{"compound": "rocksalt BaTe", "space_group": "Fm-3m, no. 225", "method": "DFT-PBEsol", "conventional cell volume (Z = 4) [Å³]": 335.6}
{"compound": "frankdicksonite (BaF2)", "method": "PET-OMAD-S (machine-learned potential)", "conventional cell volume [Å³]": 233.4, "number of atoms in the cell": 12, "volume per atom [Å³]": 19.45}
{"compound": "Pb4ZnS3Se2", "space_group": "R3m", "method": "DFT-PBEsol", "conventional cell volume (hexagonal axes) [Å³]": 737.9, "number of atoms in the cell": 30}
{"compound": "In2Mg3Sc3", "space_group": "Pm, no. 6", "method": "DFT-r2SCAN", "conventional cell volume [Å³]": 177.7, "number of formula units Z": 1}
{"compound": "Sc2SrSe4", "space_group": "Pnma, no. 62", "method": "r2SCAN+rVV10", "conventional cell volume [Å³]": 685.2, "number of formula units Z": 4, "volume per atom [Å³]": 24.47}
{"compound": "Ga2InN3", "space_group": "Cm, no. 8", "method": "DFT-PBEsol", "conventional cell volume (Z = 4) [Å³]": 304.3, "volume per atom [Å³]": 12.68}
{"compound": "Fe2NaAs2", "space_group": "I4/mmm, no. 139", "method": "DFT-r2SCAN", "conventional cell volume [Å³]": 193.9, "number of atoms in the cell": 10}
{"compound": "In2Mg2Te5", "space_group": "P-3m1, no. 164", "method": "r2SCAN+rVV10", "conventional cell volume (9 atoms) [Å³]": 290.5}
{"compound": "PdSn4", "space_group": "Ccce", "method": "DFT-PBEsol", "conventional cell volume [Å³]": 471.2, "number of formula units Z": 4, "volume per atom [Å³]": 23.56}
{"compound": "CdZr3N", "space_group": "Pm-3m, no. 221", "method": "r2SCAN+rVV10", "conventional cell volume [Å³]": 90.20, "number of formula units Z": 1}
{"compound": "SnLa2MgO6", "space_group": "R-3, no. 148", "method": "OFR2", "conventional cell volume (hexagonal axes, 30 atoms) [Å³]": 382.2}
{"compound": "Nb7S8", "space_group": "P-6m2, no. 187", "method": "DFT-r2SCAN", "conventional cell volume [Å³]": 246.9, "number of atoms in the cell": 15}
{"compound": "zeta phase Zn13Fe", "method": "DFT-r2SCAN", "conventional cell volume [Å³]": 389.6, "number of formula units Z": 2}
{"compound": "U2As", "space_group": "P21/m, no. 11", "method": "DFT-r2SCAN", "conventional cell volume (6 atoms) [Å³]": 131.3, "volume per atom [Å³]": 21.89}
{"compound": "CuC2N3", "space_group": "Cmcm, no. 63", "method": "DFT (LDA)", "conventional cell volume (24 atoms) [Å³]": 273.6}
{"compound": "Cs2LiInCl6", "space_group": "P4/mmm", "method": "DFT-PBEsol", "conventional cell volume (Z = 1) [Å³]": 280.1}
{"compound": "TaCs2OBr5", "space_group": "I4mm, no. 107", "method": "MACE-MPA-0 (machine-learned potential)", "conventional cell volume [Å³]": 679.4, "number of atoms in the cell": 18}
{"compound": "HfSnS4", "space_group": "Pc", "method": "MACE-MPA-0 (machine-learned potential)", "conventional cell volume (Z = 2) [Å³]": 249.5}
{"compound": "Sr3Ti2O6", "space_group": "Imm2", "method": "DFT-r2SCAN", "conventional cell volume [Å³]": 308.4, "number of atoms in the cell": 22, "volume per atom [Å³]": 14.02}
{"compound": "Sc2CaO4", "space_group": "Cmcm, no. 63", "method": "HSEsol", "conventional cell volume [Å³]": 322.8, "number of atoms in the cell": 28}
{"compound": "BiPbO2I", "space_group": "I4mm, no. 107", "method": "HSE06+D3", "conventional cell volume (10 atoms) [Å³]": 212.2}
{"compound": "Pd3CuGa4", "space_group": "R3", "method": "DFT-r2SCAN", "conventional cell volume (hexagonal axes) [Å³]": 347.3, "number of atoms in the cell": 24, "volume per atom [Å³]": 14.47}
{"compound": "Zn6Au2AgTa3", "space_group": "Cmmm, no. 65", "method": "PET-OMat-S (machine-learned potential)", "conventional cell volume [Å³]": 387.5, "number of formula units Z": 2, "volume per atom [Å³]": 16.14}
{"compound": "Hf3Se", "space_group": "Cmcm, no. 63", "method": "DFT-r2SCAN", "conventional cell volume [Å³]": 319.8, "number of atoms in the cell": 16, "volume per atom [Å³]": 19.99}
{"compound": "TeCl3F3", "space_group": "R3, no. 146", "method": "r2SCAN+D4", "conventional cell volume (hexagonal axes, 21 atoms) [Å³]": 500.9}
{"compound": "Cs2HgTe", "space_group": "Fm-3m", "method": "PBE+D3(BJ)", "conventional cell volume [Å³]": 702.9, "number of formula units Z": 4}
{"compound": "SrCaO4", "space_group": "C2", "method": "vdW-DF2", "conventional cell volume [Å³]": 178.6, "number of atoms in the cell": 12}
{"compound": "SnSrAg2Cl6", "space_group": "R3, no. 146", "method": "DFT (LDA)", "conventional cell volume (hexagonal axes) [Å³]": 753.8, "number of atoms in the cell": 30}
{"compound": "ZnGeTe2", "space_group": "P3m1, no. 156", "method": "r2SCAN+rVV10", "conventional cell volume [Å³]": 112.2, "number of atoms in the cell": 4}
{"compound": "MgRbCsI4", "space_group": "I4mm, no. 107", "method": "DFT-HSE06", "conventional cell volume [Å³]": 640.2, "number of formula units Z": 2, "volume per atom [Å³]": 45.73}
{"compound": "Pd3NaSi2", "space_group": "Imm2, no. 44", "method": "DFT-r2SCAN", "conventional cell volume [Å³]": 391.9, "number of formula units Z": 4}
{"compound": "BaAgAuSiSe4", "space_group": "C2", "method": "DFT-HSE06", "conventional cell volume [Å³]": 439.6, "number of formula units Z": 2, "volume per atom [Å³]": 27.48}